Within optB86b-vdW, WMoC2 in P-6 is found to have a volume of the conventional unit cell of 133.3 Å³ and a number of formula units Z of 3.
Within DFT (PBEsol), rhombohedral Nb-Au compound NbAu₄ in R3̄m is found to have a volume of the conventional unit cell (hexagonal axes) of 255.8 Å³, a number of formula units Z of 3 and a volume per atom of 17.06 Å³.